Simulation summary

| formula | symmetry | method | remark | result |
|---|---|---|---|---|
| CrMoTe<sub>4</sub> | P-6m2, hexagonal | r²SCAN+rVV10 | - | total spin moment per formula unit 0.00 μB |
| Sc<sub>2</sub>Ti<sub>3</sub>C<sub>5</sub> | R-3m, rhombohedral | r2SCAN | - | total magnetization per formula unit 0.00 μ_B |
| Ba<sub>2</sub>Pd<sub>3</sub>Ag<sub>8</sub>Cd<sub>6</sub> | R-3m, rhombohedral | r2SCAN | - | magnetic moment 0.00 μB/formula unit |
| AgAuI4 | C2/c | r²SCAN+rVV10 | - | total spin moment 0.00 μB/formula unit |
| Mn2CuIn | F-43m | r2SCAN | - | net magnetic moment 0.20 μB/formula unit |
| CoNi4Cu3 | Cmmm | r²SCAN+rVV10 | another spin order may be lower | magnetic moment 4.25 μB per formula unit |
| AuCu3-type ThSn<sub>3</sub> | - | PBEsol | - | total spin moment 0.00 μB/formula unit |
| Pd<sub>3</sub>BiTe | R3, rhombohedral | r2SCAN | - | total spin moment 0.00 μB per formula unit |
| CaTi2F10 | P21/m | PBE0 | - | net moment per formula unit 0.00 μB |
| GdTaSi | I4/mmm, tetragonal | r2SCAN | - | total magnetic moment per formula unit 0.00 μB |
| LiOH·2H<sub>2</sub>O | Fdd2, orthorhombic | r²SCAN+rVV10 | - | total magnetic moment 0.00 μB/formula unit |
| RbRhF<sub>6</sub> | R-3m, rhombohedral | r2SCAN | another spin order may be lower | total spin moment per formula unit 2.0 μB |